* YPd4P2 in Cmmm, #65: r2SCAN Y-4d N(EF) per eV per Y atom 0.43, Pd-4d N(EF) per eV per Pd atom 0.26, P-3p N(EF) per eV per P atom 0.25
* Li3CuV4O12 in C2, #5: r2SCAN electron effective mass at 7° from the c axis 2.1 m_e, conduction-band effective mass 7° off the bc-plane normal 5.1 m_e, conduction-band effective mass along b 5.3 m_e
* Sc2ZrSi2 in P4/mbm, #127: r2SCAN ε2^inter(0.5 eV) 63, ε2^inter(0.75 eV) 57, ε2^inter(1 eV) 31, ε2^inter(1.25 eV) 15, ε2^inter(1.5 eV) 14, ε2^inter(2 eV) 13
* FrPbBiCl6 in P312, #149: r²SCAN+rVV10 average Bader volume of Fr 45.1 Å3, average Bader volume of Pb 24.6 Å3, average Bader volume of Bi 20.5 Å3, average Bader volume of Cl 36.1 Å3
* YThN2 in P4/mmm, #123, (0 0 1) slab: r2SCAN γ_surf 1.22 J/m²
* Sr3V2O8 in R-3m, -1% biaxial strain in the (10-10) plane: r2SCAN strain energy per atom 1.850 meV/atom, average of the two in-plane principal stresses (tension taken as positive) -1.922 GPa
* Sc3MgRh2 in P4/mmm, #123: r2SCAN ωp 4.14 eV, √⟨v_F²⟩ 4.98 ×10⁵ m/s, ρ0λ product 15.2 ×10⁻¹⁶ Ω m², min. plasma freq. 3.63 eV, maximum plasma frequency 4.37 eV, ρλ product along the best axis 14.0 ×10⁻¹⁶ Ω m²
* Bi2O3 (10-1) deposited on Si (100): r²SCAN+rVV10 with HSE06 band edges valence band offset Ev(film) − Ev(substrate) -1.55 eV
* 4H-SnS2 in P63mc, interstitial S, in the growth that favours it most: r²SCAN+rVV10 with HSE06 band edges (remark: further charges may be stable) formation energy (EF = Eg/2) 1.20 eV
* HfVGe in I4/mmm, #139: r2SCAN Fermi-level DOS including spin-orbit effects 0.33 per eV per atom
* Zr3MnAl3Ge2 in P-62m, #189: r2SCAN Weiss temperature -607 K
* KPbF3 in Pm-3m: PBEsol E_f -2.39 eV/atom
* ScIn17N18 in R3m, #160, temperature: 300, grain: 20: Boltzmann equation in r²SCAN+rVV10 average lattice thermal conductivity at room temperature from the Boltzmann transport equation with r2SCAN 57.72 W/(m·K), smallest eigenvalue of the κL tensor at room temperature (r2SCAN-BTE) 54.93 W/(m·K), ratio of largest to smallest principal lattice thermal conductivity at room temperature from the phonon Boltzmann equation at the r²SCAN level 1.15, mean phonon Γ/ω at room temperature (r2SCAN BTE) 0.23 %, average κ_lat (r2SCAN+vdW, 300 K, grain size 20 nm) 7.29 W/(m·K)
* Au2AlFeO4 in R-3m, #166: PBEsol+SOC density of states N(E) averaged over approximately EF ± 0.2 eV 0.621 states/eV per atom, largest single-site spin moment (m_max) 3.014 Bohr magnetons, largest orbital moment magnitude on any atom 0.060 Bohr magnetons
* CuS in P63mc: r2SCAN energy width ΔE of the hyperbolic window 0.00 eV, average interband contribution to Im(ε) in the 800–2500 nm range 15
* NiAl on InAs(001): r²SCAN with HSE06 band edges (remark: this method failed a lab check: a barrier's change between two contacts on one III–V crystal; this method failed a lab check: a barrier's change between two nitrides or other such compounds on Si or Ge) barrier height ΦBn -0.347 eV, barrier height ΦBp 0.597 eV
* BiSbSSeTe in Pm: GW (G0W0@r²SCAN) theoretical band-gap energy 0.58 eV
* CuAlCOCl4 in P-1, #2: HSE06 high-frequency dielectric constant 2.64, refractive index 1.62, birefringence Δn 0.048, sub-bandgap reflectance 0.057, electronic polarisability 15.3 Å³ per formula unit
* fcc W: rSCAN density of states N(E) averaged over approximately EF ± 0.2 eV 1.251 states/eV per atom, avg. Fermi velocity vF 4.992 10⁵ m/s
* C2/m Al2O3(100) on Pnma MgB4(001): r²SCAN+rVV10 with HSE06 band edges valence band offset Ev(film) − Ev(substrate) -5.51 eV, conduction band offset Ec(film) − Ec(substrate) 0.457 eV
* Li8SiO6 in P6_3cm, #185, temp. 300 K: r2SCAN phonon thermal conductivity along the a axis 9.1 W/(m·K), lattice thermal conductivity κl in the b direction 9.1 W/(m·K), c-axis phonon thermal conductivity kph 7.8 W/(m·K)
* Ti2Mo2Ru in I4/mmm, (110) surface, 4.4 Å film: HSE06 (remark: doubtful: it includes the strain energy of another functional's geometry) γ_surf 2.79 J/m²
* Ra3Np2N6 in I4/mmm, #139: r2SCAN worst-axis ρ0λ 449 ×10⁻¹⁶ Ω m²
* hexagonal InGaO3, interstitial gallium: DD-RSH-CAM trap level Et − Ev (3+/+) 3.86 eV, trap depth Ec − Et (3+/+) 0.63 eV